DFT results

Formula  Space group  System  Method  Remark  Net spin moment (charge -3) [μB]
α-quartz O2Si  P3_221, trigonal  F-C pair (F_{i}–C_{Si})  DFT-HSE06  some electrons of C_Si–F_i(-3) may be the host's own; C_Si–F_i(-3) may not be converged; C_Si–F_i can rearrange into a lower defect  0